Crystal & Space group & Functional & Result \\
\hline
PdPtAs4 & P21/c & r²SCAN+rVV10 & cell volume (12 atoms) 215.6 Å³ \\
K2MgAu9 & Pmna & r2SCAN & cell volume (24 atoms) 516.0 Å³ \\
MnFeNi4Pt2 & P-4m2 & PET-OMat-S (machine-learned potential) & cell volume (8 atoms) 100.1 Å³ \\
Ta₂LaSi₂C & #123 & r2SCAN & cell volume 105.5 Å³; number of formula units Z 1; volume per atom 17.58 Å³ \\
hexagonal close-packed palladium & - & GFN1-xTB (tight binding) & cell volume 31.75 Å³; number of atoms in the cell 2; volume per atom 15.87 Å³ \\
IrTh₂H₃O₂ & #107 & r²SCAN+rVV10 & cell volume (Z = 2) 197.4 Å³ \\
InAl2NP2 & Imm2 & HSE06 & cell volume 218.5 Å³; number of formula units Z 2; volume per atom 18.21 Å³ \\
BaAc₂Pu₃Te₆ (barium actinium plutonium telluride) & #12 & r²SCAN+rVV10 & cell volume 842.9 Å³; number of atoms in the cell 24 \\
intermetallic Ca₃Au₂Bi₂ & #65 & PBEsol & cell volume 364.8 Å³; number of atoms in the cell 14 \\
InPb2 & P-3m1 & r2SCAN & cell volume (Z = 1) 89.04 Å³ \\
In₂AlAs₃ (indium aluminum arsenide) & #119 & PBE & cell volume (12 atoms) 328.9 Å³ \\
SbNbO₄ & #52 & PBE & cell volume (24 atoms) 342.7 Å³ \\
GeBiInTe₄ & #3 & LDA & cell volume (14 atoms) 441.9 Å³; volume per atom 31.57 Å³ \\
AlGa₃PAs₃ & #8 & r2SCAN & cell volume (16 atoms) 354.0 Å³ \\
Al₅GaSb₆ (aluminum gallium antimonide) & #157 & PBEsol & cell volume (Z = 1) 350.3 Å³ \\
K₂Sb₂Se₅ & #2 & r²SCAN+rVV10 & cell volume (9 atoms) 286.2 Å³; volume per atom 31.80 Å³ \\
intermetallic WPb₂ & #181 & PBE & cell volume (Z = 3) 204.9 Å³; volume per atom 22.77 Å³ \\
HfWFe2 & P4/mmm & PBEsol & cell volume 56.11 Å³; number of atoms in the cell 4; volume per atom 14.03 Å³ \\
intermetallic SrAg₆Sn₂ & #123 & r2SCAN & cell volume (9 atoms) 198.6 Å³; volume per atom 22.07 Å³ \\
Y₃ScO₆ (yttrium scandium oxide) & #148 & PBEsol & cell volume (hexagonal axes) 831.5 Å³; number of atoms in the cell 60; volume per atom 13.86 Å³ \\
SrIn2O4 & Pnma & r²SCANh & cell volume (Z = 4) 368.8 Å³; volume per atom 13.17 Å³ \\
tin carbide & #160 & PBEsol & cell volume (hexagonal axes) 669.2 Å³; number of formula units Z 21; volume per atom 15.93 Å³ \\
CsNaZnS₂ (cesium sodium zinc sulfide) & #15 & LDA & cell volume (20 atoms) 493.3 Å³ \\
Ag2CuSn & Amm2 & SevenNet-l3i5 (machine-learned potential) & cell volume (Z = 2) 151.9 Å³; volume per atom 18.99 Å³ \\
intermetallic FeRh₅Al₄ & #123 & r2SCAN & cell volume (Z = 1) 132.4 Å³; volume per atom 13.24 Å³ \\
In2Ga2PSb3 & Cm & SevenNet-l3i5 (machine-learned potential) & cell volume 487.0 Å³; number of formula units Z 2 \\
VBr3 & C2/m & r²SCAN+rVV10 & cell volume (16 atoms) 438.2 Å³ \\
vacancy-ordered double perovskite cesium hexachloroplumbate(IV) & - & MACE-MPA-0 (machine-learned potential) & cell volume (36 atoms) 1311 Å³ \\
BaPbTi₂O₆ (barium lead titanium oxide) & #25 & MACE-MPA-0 (machine-learned potential) & cell volume (Z = 1) 140.4 Å³ \\
SrBeGe (strontium beryllium germanide) & #194 & PBEsol & cell volume (6 atoms) 128.2 Å³ \\
c-Zr3N4 & I-43d & r2SCAN & cell volume 311.4 Å³; number of formula units Z 4 \\
MgAs₂ (magnesium arsenide) & #33 & optPBE-vdW & cell volume (Z = 4) 334.7 Å³; volume per atom 27.89 Å³ \\